Ga2Pd2Li (P-3m1, trigonal), wavelength: 633, thickness: 10 | DFT (PBE) | C*ab 10 | solar absorptance αs (flat surface) 31 % | luminous transmittance T_lum at a film thickness of 10 nm 42 % | spectral bandwidth of optical hyperbolicity 0.00 eV
Ta2BS2 (P-3m1, trigonal), wavelength: 633, thickness: 10 | DFT (r2SCAN) | C*ab 9 | solar absorptance αs (flat surface) 56 % | luminous transmittance T_lum at a film thickness of 10 nm 60 % | spectral bandwidth of optical hyperbolicity 1.30 eV
Li7F (R-3m, rhombohedral), wavelength: 633, thickness: 10 | r2SCAN+rVV10 | C*ab 13 | solar absorptance αs (flat surface) 8 % | luminous transmittance in daylight (10 nm film) 81 % | spectral bandwidth of optical hyperbolicity 0.00 eV | polarization contrast in reflectance at 633 nm 1 points
Al4Mg4Si3 (Immm, orthorhombic), wavelength: 300, thickness: 10 | DFT (PBEsol) | C*ab 5 | solar absorptance αs (flat surface) 20 % | luminous transmittance in daylight (10 nm film) 12 % | spectral bandwidth of optical hyperbolicity 0.00 eV | polarization contrast in reflectance at 300 nm 12 points
InTlTe (P-3m1, trigonal), wavelength: 633, thickness: 10 | DFT (PBEsol) | C*ab 2 | solar absorptance αs (flat surface) 41 % | luminous transmittance T_lum at a film thickness of 10 nm 11 % | spectral bandwidth of optical hyperbolicity 0.00 eV
Rh4GeP (P4/mmm, tetragonal), wavelength: 960, thickness: 10 | DFT (r2SCAN) | C*ab 6 | solar absorptance αs (flat surface) 36 % | luminous transmittance in daylight (10 nm film) 30 % | spectral bandwidth of optical hyperbolicity 0.00 eV | polarization contrast in reflectance at 960 nm 2 points